First-principles data

Calculations on ScAlO₃ (P2₁/m) (T/K = 300) with DFT-r2SCAN yield a cubic-to-harmonic force ratio in percent at classical thermal displacements of 13, a four-phonon percentage of the total scattering rate of heat-carrying phonons of 3 and a percentage of lattice thermal conductivity from wave-like tunnelling of 1.
Calculations on Ba2CaWN4 (Fddd) (at 300 K) with DFT-r2SCAN yield a cubic-to-harmonic force ratio in percent at classical thermal displacements of 14 and a percentage of lattice thermal conductivity from wave-like tunnelling of 52.
Calculations on SrAsO₃ (P1) (T/K = 300) with DFT-r2SCAN yield a cubic-to-harmonic force ratio in percent at classical thermal displacements of 16, a four-phonon percentage of the total scattering rate of heat-carrying phonons of 25 and a percentage of lattice thermal conductivity from wave-like tunnelling of 27.
With r2SCAN+U, we obtain for La₂MnGaO₆ (P2₁/c) (T/K = 300) a cubic-to-harmonic force ratio in percent at classical thermal displacements of 15, a four-phonon percentage of the total scattering rate of heat-carrying phonons of 7 and a percentage of lattice thermal conductivity from wave-like tunnelling of 14.
Calculations on NaCu₃F₇ (C2/c) (T/K = 300) with DFT-r2SCAN yield a cubic-to-harmonic force ratio in percent at classical thermal displacements of 23, a four-phonon percentage of the total scattering rate of heat-carrying phonons of 23 and a percentage of lattice thermal conductivity from wave-like tunnelling of 42.
Calculations on NaAl(AsO4)F (C2/c) (at 300 K) with DFT-r2SCAN yield a cubic-to-harmonic force ratio in percent at classical thermal displacements of 15, a four-phonon percentage of the total scattering rate of heat-carrying phonons of 12 and a percentage of lattice thermal conductivity from wave-like tunnelling of 9.
With DFT-r2SCAN, we obtain for In2S3 (I41/amd) (at 300 K) a cubic-to-harmonic force ratio in percent at classical thermal displacements of 19, a four-phonon percentage of the total scattering rate of heat-carrying phonons of 8 and a percentage of lattice thermal conductivity from wave-like tunnelling of 12.
With DFT-r2SCAN, we obtain for K₅ScO₄ (Pmmn) (T/K = 300) a cubic-to-harmonic force ratio in percent at classical thermal displacements of 22, a four-phonon percentage of the total scattering rate of heat-carrying phonons of 9 and a percentage of lattice thermal conductivity from wave-like tunnelling of 20.
Calculations on SrAgO2 (C2/m) (at 600 K) with DFT-r2SCAN yield a cubic-to-harmonic force ratio in percent at classical thermal displacements of 29, a four-phonon percentage of the total scattering rate of heat-carrying phonons of 14 and a percentage of lattice thermal conductivity from wave-like tunnelling of 11.
With DFT-r2SCAN, we obtain for MgSnF₆ (R3̄) (T/K = 300) a cubic-to-harmonic force ratio in percent at classical thermal displacements of 19, a four-phonon percentage of the total scattering rate of heat-carrying phonons of 12 and a percentage of lattice thermal conductivity from wave-like tunnelling of 5.
With DFT-r2SCAN, we obtain for CuAlGeSe₄ (I4̄) (T/K = 600) a cubic-to-harmonic force ratio in percent at classical thermal displacements of 26, a four-phonon percentage of the total scattering rate of heat-carrying phonons of 16 and a percentage of lattice thermal conductivity from wave-like tunnelling of 3.
With DFT-r2SCAN, we obtain for FeOSe (P2₁/c) (T/K = 300) a cubic-to-harmonic force ratio in percent at classical thermal displacements of 23, a four-phonon percentage of the total scattering rate of heat-carrying phonons of 8 and a percentage of lattice thermal conductivity from wave-like tunnelling of 14.
With DFT-r2SCAN, we obtain for BaB₂C₂ (I4/mcm) (T/K = 600) a cubic-to-harmonic force ratio in percent at classical thermal displacements of 18, a four-phonon percentage of the total scattering rate of heat-carrying phonons of 15 and a percentage of lattice thermal conductivity from wave-like tunnelling of 2.
With DFT-r2SCAN, we obtain for NaLa₂OsO₆ (P2₁/c) (T/K = 300) a cubic-to-harmonic force ratio in percent at classical thermal displacements of 16, a four-phonon percentage of the total scattering rate of heat-carrying phonons of 6 and a percentage of lattice thermal conductivity from wave-like tunnelling of 9.
Calculations on CaCoOS (P6₃mc) (T/K = 300) with DFT-r2SCAN yield a cubic-to-harmonic force ratio in percent at classical thermal displacements of 20, a four-phonon percentage of the total scattering rate of heat-carrying phonons of 8 and a percentage of lattice thermal conductivity from wave-like tunnelling of 1.
Calculations on Li₃RuO₄ (P2/c) (T/K = 300) with DFT-r2SCAN yield a cubic-to-harmonic force ratio in percent at classical thermal displacements of 18 and a four-phonon percentage of the total scattering rate of heat-carrying phonons of 17.
Calculations on ordered W₀.₅Mo₀.₅S₂ (P6̄m2) (T/K = 600) with r2SCAN+rVV10 yield a cubic-to-harmonic force ratio in percent at classical thermal displacements of 16, a four-phonon percentage of the total scattering rate of heat-carrying phonons of 9 and a percentage of lattice thermal conductivity from wave-like tunnelling of 0.00.
Calculations on MnAl₂Te₄ (I4̄) (T/K = 600) with r2SCAN+rVV10 yield a cubic-to-harmonic force ratio in percent at classical thermal displacements of 27, a four-phonon percentage of the total scattering rate of heat-carrying phonons of 17 and a percentage of lattice thermal conductivity from wave-like tunnelling of 3.
With DFT-r2SCAN, we obtain for α-Li₂O (T/K = 300) a cubic-to-harmonic force ratio in percent at classical thermal displacements of 18, a four-phonon percentage of the total scattering rate of heat-carrying phonons of 11 and a percentage of lattice thermal conductivity from wave-like tunnelling of 3.
Calculations on Cu₂ZnSnSe₃S (P1) (T/K = 300) with DFT-r2SCAN yield a cubic-to-harmonic force ratio in percent at classical thermal displacements of 22, a four-phonon percentage of the total scattering rate of heat-carrying phonons of 15 and a percentage of lattice thermal conductivity from wave-like tunnelling of 2.
With DFT-r2SCAN, we obtain for MnCr₂Se₂S₂ (F4̄3m) (T/K = 600) a cubic-to-harmonic force ratio in percent at classical thermal displacements of 24, a four-phonon percentage of the total scattering rate of heat-carrying phonons of 9 and a percentage of lattice thermal conductivity from wave-like tunnelling of 4.
With r2SCAN+U, we obtain for Ca₄VF₁₀ (C2/m) (T/K = 300) a cubic-to-harmonic force ratio in percent at classical thermal displacements of 19, a four-phonon percentage of the total scattering rate of heat-carrying phonons of 8 and a percentage of lattice thermal conductivity from wave-like tunnelling of 27.
With r2SCAN+rVV10, we obtain for chalcopyrite ZnSnAs₂ (I4̄2d) (T/K = 600) a cubic-to-harmonic force ratio in percent at classical thermal displacements of 25, a four-phonon percentage of the total scattering rate of heat-carrying phonons of 21 and a percentage of lattice thermal conductivity from wave-like tunnelling of 3.
With r2SCAN+rVV10, we obtain for PdGeSe3 (C2/m) (at 300 K) a cubic-to-harmonic force ratio in percent at classical thermal displacements of 17, a four-phonon percentage of the total scattering rate of heat-carrying phonons of 15 and a percentage of lattice thermal conductivity from wave-like tunnelling of 1.
With r2SCAN+rVV10, we obtain for ordered W₀.₅Mo₀.₅Te₂ (P6̄m2) (T/K = 300) a cubic-to-harmonic force ratio in percent at classical thermal displacements of 14, a four-phonon percentage of the total scattering rate of heat-carrying phonons of 4 and a percentage of lattice thermal conductivity from wave-like tunnelling of 0.00.
With DFT-r2SCAN, we obtain for ZnAl₂GeN₄ (I4̄2m) (T/K = 300) a cubic-to-harmonic force ratio in percent at classical thermal displacements of 13, a four-phonon percentage of the total scattering rate of heat-carrying phonons of 3 and a percentage of lattice thermal conductivity from wave-like tunnelling of 0.00.
With DFT-r2SCAN, we obtain for Cs2UO4 (I4/mmm) (at 300 K) a cubic-to-harmonic force ratio in percent at classical thermal displacements of 18, a four-phonon percentage of the total scattering rate of heat-carrying phonons of 11 and a percentage of lattice thermal conductivity from wave-like tunnelling of 4.
With DFT-r2SCAN, we obtain for BaUO₄ (Pbcm) (T/K = 300) a cubic-to-harmonic force ratio in percent at classical thermal displacements of 16, a four-phonon percentage of the total scattering rate of heat-carrying phonons of 11 and a percentage of lattice thermal conductivity from wave-like tunnelling of 12.
Calculations on Al8C3N4 (R-3m) (at 300 K) with DFT-r2SCAN yield a cubic-to-harmonic force ratio in percent at classical thermal displacements of 14, a four-phonon percentage of the total scattering rate of heat-carrying phonons of 4 and a percentage of lattice thermal conductivity from wave-like tunnelling of 1.
Calculations on Ca2InNbO6 (P21/c) (at 300 K) with DFT-r2SCAN yield a cubic-to-harmonic force ratio in percent at classical thermal displacements of 16, a four-phonon percentage of the total scattering rate of heat-carrying phonons of 11 and a percentage of lattice thermal conductivity from wave-like tunnelling of 13.
Calculations on Sr₂CaF₆ (Immm) (T/K = 600) with DFT-r2SCAN yield a cubic-to-harmonic force ratio in percent at classical thermal displacements of 29, a four-phonon percentage of the total scattering rate of heat-carrying phonons of 14 and a percentage of lattice thermal conductivity from wave-like tunnelling of 20.
With DFT-r2SCAN, we obtain for Y₂CSe (R3̄m) (T/K = 600) a cubic-to-harmonic force ratio in percent at classical thermal displacements of 18, a four-phonon percentage of the total scattering rate of heat-carrying phonons of 13 and a percentage of lattice thermal conductivity from wave-like tunnelling of 5.